At the r²SCAN level, GaBaF5 (#4) shows an electron mass (at 3° from a) of 0.54 m_e, an electron mass (at 3° from the normal to the ab plane) of 0.57 m_e and an electron mass (along b) of 0.58 m_e.